Al2Ga3PSb4 [No. 160] | r²SCAN | lowest optical phonon at the zone centre (negative if imaginary): 36.36 cm⁻¹
Fm-3m Au(111) on P42/nmc ZrO2(001) | r²SCAN+rVV10 | shortest distance across: 2.41 Å | interface dipole: 0.560 eV
L21 SnTiNi2 | HSE | calculated band gap: 0.00 eV; vs experiment: band gap 0 eV (Heusler, a metal, no gap)
CuBaSeF (101) [No. 129], terminated by Ba over CuF | r²SCAN | surface energy: 0.59 J/m2
Ca5As3 [No. 193] | r²SCAN | highest vibration at Γ, without the longitudinal shift: 268 cm⁻¹ | lowest optical vibration: -23 cm⁻¹
Fm-3m PbF2(111) on P63/mmc WS2(0001) | r²SCAN+rVV10 | work of separation: 0.301 J/m² | shortest distance across: 3.03 Å | interface dipole: 0.203 eV
TlBiS2 (10-14) [R-3m] on an InP (110) [F-43m] substrate, lattice match 3 | r²SCAN+rVV10 | work of separation: 0.749 J/m² | shortest distance across: 2.57 Å | interface dipole: -0.690 eV
Sn5W8O22 [P63/m], W vacancy, site 12i at 0.06 0.22 0.56 | HSE (remark: further charges may be stable) | transition level above valence band (-1/-2): 1.36 eV | transition level below conduction band (-1/-2): 0.99 eV | transition level above valence band (-2/-3): 1.73 eV | transition level below conduction band (-2/-3): 0.62 eV | transition level above valence band (-3/-4): 1.91 eV | transition level below conduction band (-3/-4): 0.44 eV
CdGePAs (010) [No. 9], 8.2 Å film | r²SCAN | surface ionization energy: 5.36 eV
Al3Cd3SbAs2Se3 [No. 8] | GGA-PBEsol | mean electron mass: 0.08 m_e
AlZr3 [No. 221] | r²SCAN | superconducting temperature at other mu star (0.10): 1.3 K | superconducting temperature at other mu star (0.16): 0.28 K
TaTlSi3O9 [No. 188] | r²SCAN | field gradient Vzz (Tl): 7.15 ×10²¹ V/m² | field gradient's asymmetry (Tl): 0.00 | field gradient Vzz (Ta): -6.17 ×10²¹ V/m² | field gradient's asymmetry (Ta): 0.00 | quadrupole coupling size (Ta): 473 MHz | highest NQR line (Ta): 101 MHz
Ga9RbCs2 [No. 119] | r²SCAN | quadrupole coupling size (Rb): 11.6 MHz | highest NQR line (Rb): 5.78 MHz
1L-GaTe/W (111) | r²SCAN+rVV10 (remark: the sheet didn't stay whole) | unrelaxed work of separation: 2.944 J/m² | spacing: 1.844 Å | work function of the contact: 4.232 eV | change of vacuum level on adding the sheet: 0.376 eV
Pt3Ni [No. 139] | r²SCAN | colour CIELAB (L*): 89 | colour CIELAB (a*): -1 | colour CIELAB (b*): 6 | colour CIELAB (C*): 6
Co2Rh4Pt3 [C2/m] | r²SCAN | volume: 13.8 Å³/atom
TiAsTe [Immm] | r²SCAN with spin–orbit coupling (remark: The undoped crystal's own electrons and holes change the coefficient by 10 μV/K or more up to 10²¹ per cm³ at 300 K, up to 10²¹ at 600 K and up to 10²¹ at 900 K, and the second set's often at heavier doping and lower temperature too. Those values, of which some even have their sign reversed, hang on the overlap, and on giving electrons and holes the same relaxation time. r2SCAN can close a real gap. HSE06 gives these bands no gap) | undoped Seebeck coefficient with scattering by density of states (300 K): -4 μV/K | undoped Seebeck coefficient with scattering by density of states (600 K): -14 μV/K | undoped Seebeck coefficient with scattering by density of states (900 K): -25 μV/K
ZrHfSe2Te2 [P2/m] | LDA | energy of formation: -1.08 eV/atom
Cu3VS4 (110) [P-43m] on a Xe (110) [Fm-3m] substrate | r²SCAN+rVV10 | work of separation: 0.352 J/m² | shortest distance across: 2.58 Å | interface dipole: 0.636 eV
BiLaOSe2 [No. 129] | HSE06 with spin–orbit coupling | undoped carriers of each sign (300 K): 6.7e+15 per cm³ | undoped carriers of each sign (600 K): 1e+18 per cm³ | undoped carriers of each sign (900 K): 6.7e+18 per cm³
Ga3RuSr [No. 12] | r²SCAN | states at the Fermi level: 0.073 per eV per atom
InSb2Se3 [No. 12] | HSE | calculated band gap: 0.00 eV
NaBa4Lu3H6O6 [P21/c] | r²SCAN+U, at the ground state's structure | estimated depth of Ce³⁺'s 5d level below the conduction band: 1.23 eV
YSiGe [No. 191], 3 + 3 superlattice | r²SCAN (remark: doubtful) | density of states within about 0.4 eV of the Fermi level: 0.503 states/eV per atom